Calculated properties

With DFT-LDA, we obtain for Cu_Al in gamma′-trinickel aluminide (Pm-3m, no. 221) (on 1 of 8 sublattice sites) (remark: doubtful: it includes the strain energy of another functional's geometry) a ΔE_sub of 2.28 eV. With SOGGA11, we obtain for H_O (2-fold site) in Ti2In2O7 (C2/m, no. 12) (on 1 of 21 sublattice sites) (remark: doubtful: it includes the strain energy of another functional's geometry) a ΔE_sub of 4.85 eV. Calculations on Sn_Al (site 2 of 3) in Al3P2As (Cmc21, no. 36) (on 1 of 36 sublattice sites) with DFT-LDA (remark: doubtful: it includes the strain energy of another functional's geometry) yield a ΔE_sub of 2.08 eV. Calculations on P_Ge in ordered Sn0.125Ge0.125Si0.75 (Pmm2, no. 25) (on 1 of 4 sublattice sites) with r2SCAN+rVV10 (remark: doubtful) yield a ΔE_sub of 0.26 eV. Calculations on Zr_Ti in ordered Hf0.75Ti0.25As (P3m1, no. 156) (on 1 of 4 sublattice sites) with PET-OMat-S (machine-learned potential) yield a ΔE_sub of -0.38 eV. With rev-vdW-DF2, we obtain for Ta substituting for In (7-fold site) in Pd3In7 (Im-3m) (1 in 28) (remark: doubtful: it includes the strain energy of another functional's geometry) a ΔE_sub of 2.26 eV. Calculations on Ge substituting for Si in CaRuPtSi2 (I-4m2) (1 in 10) with HSE (remark: doubtful: it includes the strain energy of another functional's geometry) yield a ΔE_sub of 0.50 eV. Calculations on Pb_In (10-fold site) in In5Ag4 (C2/m, no. 12) (on 1 of 15 sublattice sites) with PET-OMAD-S (machine-learned potential) yield a ΔE_sub of 0.08 eV. With DFT-LDA, we obtain for Hf_Zr in hexagonal zirconium monophosphide (P63/mmc, no. 194) (on 1 of 16 sublattice sites) (remark: doubtful: it includes the strain energy of another functional's geometry) a ΔE_sub of 0.21 eV. With HSE, we obtain for Al_Ga in GaPd5Y (P4/mmm, no. 123) (on 1 of 4 sublattice sites) a ΔE_sub of -0.44 eV. With r2SCAN+rVV10, we obtain for Ni substituting for Ga in wurtzite GaN (P63mc) (1 in 18) a ΔE_sub of 3.01 eV. With MS0, we obtain for Cl_P (site 2 of 2) in Y6P3TeSe2 (P-1, no. 2) (on 1 of 9 sublattice sites) (remark: doubtful: it includes the strain energy of another functional's geometry) a ΔE_sub of 1.18 eV. With GGA-PBEsol, we obtain for a substitutional vanadium impurity at the zirconium site (site 2 of 2) in Bi2Ni4Zr3Sb2 (Fmm2, no. 42) (on 1 of 9 sublattice sites) a ΔE_sub of 2.29 eV. With PET-OMat-S (machine-learned potential), we obtain for Au_Rh (next to 4 Rh, 8 Ti and 2 V) in Rh5VTi6 (C2/m, no. 12) (on 1 of 15 sublattice sites) a ΔE_sub of 1.32 eV. With optB88-vdW, we obtain for I_S (site 1 of 2) in Pt2SSe2Te (Cm, no. 8) (on 1 of 6 sublattice sites) (remark: doubtful: it includes the strain energy of another functional's geometry) a ΔE_sub of 0.56 eV. With TPSS, we obtain for B_P in NiMgP (P63/mmc, no. 194) (on 1 of 8 sublattice sites) (remark: doubtful: it includes the strain energy of another functional's geometry) a ΔE_sub of 1.90 eV. Calculations on a substitutional vanadium impurity at the tellurium site in Na2SiTeO6 (R3, no. 146) (on 1 of 4 sublattice sites) with GGA-PBEsol (remark: doubtful: two programs disagree under PBEsol) yield a ΔE_sub of -2.17 eV. With GGA-PBEsol, we obtain for Mo_Si in eulytite (bismuth orthosilicate) (on 1 of 6 sublattice sites) a ΔE_sub of 4.89 eV. Calculations on Sn_Cd in chalcopyrite cadmium germanium arsenide (I-42d, no. 122) (on 1 of 8 sublattice sites) with DFT-LDA (remark: doubtful: it includes the strain energy of another functional's geometry) yield a ΔE_sub of 0.96 eV. With GGA-PBEsol, we obtain for Ta substituting for Ca (4-fold site) in Ca5Pd2 (P-1) (1 in 20) a ΔE_sub of 2.23 eV. Calculations on O_N (site 8 of 8) in ScYN2 (R3m, no. 160) (on 1 of 24 sublattice sites) with HSE (remark: doubtful: it includes the strain energy of another functional's geometry) yield a ΔE_sub of -3.15 eV. Calculations on Au substituting for Ag in Ni3AgCu2Sn2 (P-4m2) (1 in 4) with r²SCAN yield a ΔE_sub of -0.33 eV. With OFR2, we obtain for Ta_Ti in half-Heusler PtTiGe (on 1 of 8 sublattice sites) a ΔE_sub of 1.88 eV. Calculations on As_Ge in lithium niobate-type zinc metagermanate (on 1 of 8 sublattice sites) with PBEsol+D3(BJ) (remark: doubtful: it includes the strain energy of another functional's geometry) yield a ΔE_sub of 2.79 eV.